{"compound": "tetragonal Co3 Ga4 Mn1", "space_group": "P4/mmm", "system": "(110) slab", "method": "r2SCAN", "surface energy γ [J m-2]": 1.44}
{"compound": "monoclinic Al(OH)₂I·2H₂O", "space_group": "C2/c", "method": "r2SCAN+rVV10", "formation energy [eV per atom]": -1.44}
{"compound": "zinc-blende SiSn", "system": "+1.5% biaxial strain parallel to (111)", "method": "GFN1-xTB (tight binding)", "frequency of the lowest Γ-point optical mode (negative values denote imaginary frequencies) [cm^-1]": 351.0}
{"compound": "GaAlCr2O6", "space_group": "R3", "system": "at 600 K", "method": "r2SCAN+U", "frequency ω at which the normalized cumulative κL reaches 50% [cm^-1]": 95, "frequency ω at which the normalized cumulative κL reaches 90% [cm^-1]": 277}
{"compound": "gamma-manganese tetraphosphide", "system": "C-on-P substitution (CP), site 4a: 0.29 0.06 0.52", "method": "r2SCAN with HSE06 band edges", "(0/-) CTL above the VBM [eV]": 1.03, "(0/-) CTL below the CBM [eV]": 0.69}
{"compound": "triclinic Cl3 Ga1 In2", "space_group": "P1̄", "method": "r2SCAN+rVV10", "shortest Ga–Cl distance [Å]": 2.55, "shortest In–Cl distance [Å]": 2.81}
{"compound": "MgAlCrO₄ spinel", "space_group": "Imma", "system": "at a temperature of 300 K", "method": "r2SCAN+U", "frequency ω at which the normalized cumulative κL reaches 50% [cm^-1]": 108, "frequency ω at which the normalized cumulative κL reaches 90% [cm^-1]": 255}
{"compound": "monoclinic K2 O7 P2 Sr1", "space_group": "P2₁/c", "method": "r2SCAN", "remark": "without LO-TO splitting", "ω_max(Γ) [cm^-1]": 1190}